Calculated properties

| compound | symmetry | theory | vibrational free energy (50 K) [meV/atom] | vibrational free energy (100 K) [meV/atom] | vibrational free energy (200 K) [meV/atom] | vibrational free energy (298 K) [meV/atom] | vibrational free energy (600 K) [meV/atom] | vibrational free energy (1000 K) [meV/atom] |
|---|---|---|---|---|---|---|---|---|
| ScV2O6 | Cm | r²SCAN+U | 74 | 73 | 64 | 49 | -33 | -195 |
| chopinite Mg3O8P2 | - | r²SCAN | 93 | 92 | 87 | 75 | 10 | -129 |
| AsCoFe | P-62m, No. 189 | r²SCAN | 35 | 33 | 17 | -9 | -132 | -354 |
| AgF4Sr | C2/m, No. 12 | r²SCAN | 40 | 37 | 21 | -4 | -123 | -340 |
| CaMo2O4 | Fd-3m, No. 227 | r²SCAN+U | 63 | 62 | 53 | 37 | -49 | -220 |
| OSc4 | Cmce, No. 64 | r²SCAN | 41 | 39 | 25 | 2 | -110 | -318 |
| C54 TiGe2 | Fddd | r²SCAN | 34 | 32 | 16 | -11 | -134 | -358 |
| AlO4Ta | I41md, No. 109 | r²SCAN | 78 | 77 | 71 | 58 | -15 | -166 |
| MnO6TaW | P42nm, No. 102 | r²SCAN+U | 66 | 65 | 56 | 39 | -48 | -219 |
| C2MnO6Zn | R-3, No. 148 | r²SCAN+U | 103 | 102 | 94 | 81 | 8 | -137 |
| CdCuGaS3 | Cm, No. 8 | r²SCAN | 36 | 32 | 13 | -15 | -145 | -375 |
| hexagonal Br3CdCs | - | r²SCAN+rVV10 | 13 | 3 | -33 | -81 | -272 | -585 |